{"formula": "Ag2MgSiO4", "sg": "I-4", "xc": "HSE", "smallest HSE06-calculated vertical energy difference between the electron band and the next band near the CB edge [eV]": 4.47}